DFT results

TaNF2 [Pbca] | r2SCAN+rVV10 | conventional cell volume (32 atoms) 388.2 Å³
AlTi2Si [P4/mmm] | DFT-HSE06 | unit cell volume 59.72 Å³ | number of formula units Z 1 | volume per atom 14.93 Å³
Cd2Na2SSe2 [C2/m] | DFT-r2SCAN | unit-cell volume (14 atoms) 374.9 Å³
patronite VS4 [C2/c] | r2SCAN+D3(BJ) | cell volume (40 atoms) 823.2 Å³
BiNb2Na3O9 [P-3m1] | DFT-PBEsol | cell volume V (Z = 1) 192.1 Å³
V2TiHfN4 [P2/m] | SevenNet-l3i5 (machine-learned potential) | unit cell volume 77.54 Å³ | number of formula units Z 1
CdMgSi2P4 [I-4] | DFT-PBEsol | unit cell volume 333.3 Å³ | number of atoms in the cell 16
AlSbO4 [P3121] | MACE-MPA-0 (machine-learned potential) | cell volume (18 atoms) 283.5 Å³
CsCl-type CoHf | PET-OMat-S (machine-learned potential) (remark: not the ground state) | unit cell volume (Z = 1) 31.49 Å³
2H-AlAuO2 [P63/mmc] | DFT-PBE | unit cell volume (8 atoms) 92.90 Å³
In4YSc3N8 [P3m1] | DFT-PBEsol | volume of the conventional unit cell (Z = 1) 242.4 Å³
LiRuPdIn [F-43m] | DFT-PBEsol | unit cell volume (16 atoms) 237.8 Å³
D022 TaPd3 [I4/mmm] | EAM (force field) | cell volume 125.9 Å³ | number of formula units Z 2
AlGa4NSb4 [Cm] | DFT (LDA) | unit-cell volume 478.3 Å³ | number of atoms in the cell 20 | volume per atom 23.91 Å³
ordered Ge0.25Sn0.75O2 [P2/m] | PET-OMat-S (machine-learned potential) | volume of the conventional unit cell (12 atoms) 142.7 Å³
In2CO [R3m] | SevenNet-l3i5 (machine-learned potential) | volume of the conventional unit cell (hexagonal axes, Z = 3) 203.7 Å³ | volume per atom 16.98 Å³
Na4KI5 [R-3m] | DFT-PBEsol | conventional cell volume (hexagonal axes) 1040 Å³ | number of formula units Z 3
ZnWTi [P4/nmm] | DFT-r2SCAN | unit cell volume (6 atoms) 94.02 Å³
HfTiIr2Ni4Ge4 [I4mm] | DFT-r2SCAN | conventional cell volume (24 atoms) 333.3 Å³
WZnO4 [I41/a] | r2SCAN+rVV10 (remark: doubtful: it relaxed to a cell whose proportions differ from the given one's by over 8%) | cell volume 261.2 Å³ | number of formula units Z 4 | volume per atom 10.88 Å³
Al8SrBaTe14 [P1] | r2SCAN+rVV10 | cell volume V 804.2 Å³ | number of atoms in the cell 24
Rh5FeMg4 [P4/mmm] | DFT-r2SCAN | cell volume V (10 atoms) 144.5 Å³
In4AuLiBa2 [Amm2] | DFT-PBEsol | unit cell volume (16 atoms) 447.0 Å³
tetragonal CaTiO3 [I4/mcm] | DFT-r2SCAN | unit cell volume 223.4 Å³ | number of formula units Z 4 | volume per atom 11.17 Å³
Hf2ZrSe4Te2 [P3m1] | r2SCAN+rVV10+SOC | cell volume V 244.0 Å³ | number of atoms in the cell 9 | volume per atom 27.11 Å³
Rb2KC2O6 [C2/m] | DFT-r2SCAN | cell volume (Z = 2) 369.2 Å³ | volume per atom 16.78 Å³
La2Rh2In [P4/mbm] | SevenNet-l3i5 (machine-learned potential) | volume of the unit cell (Z = 2) 238.6 Å³ | volume per atom 23.86 Å³
Cu2ZrHfSi4 [P4mm] | PET-MAD-S 1.6 (machine-learned potential) | unit cell volume 121.9 Å³ | number of formula units Z 1
SnGeS2 [Pmn21] | r2SCAN+rVV10 | unit cell volume 181.8 Å³ | number of formula units Z 2
LiNaH6Si4O12 [Cc] | DFT-r2SCAN | volume of the conventional unit cell 995.6 Å³ | number of formula units Z 4 | volume per atom 10.37 Å³
Al2Ga4N5As [Cm] | PET-OMAD-S (machine-learned potential) | volume of the unit cell (Z = 2) 303.4 Å³ | volume per atom 12.64 Å³
Ga2InPd4Sc [P4/mmm] | OFR2 | cell volume 126.0 Å³ | number of formula units Z 1 | volume per atom 15.75 Å³